Simulation summary

Rb2NbI5Br [I4mm]; r2SCAN+rVV10; volume of the conventional unit cell (Z = 2) 710.5 Å³
GaAl5As4Sb2 [P3m1]; MACE-MPA-0 (machine-learned potential); volume of the conventional unit cell (12 atoms) 305.9 Å³
tetragonal Ca1 Co1 Ni1 Si2 [No. 119]; r2SCAN meta-GGA; volume of the conventional unit cell (Z = 2) 148.9 Å³
trigonal Li1 Te2 Y1 [No. 164]; r2SCAN+rVV10; volume of the conventional unit cell (Z = 1) 113.9 Å³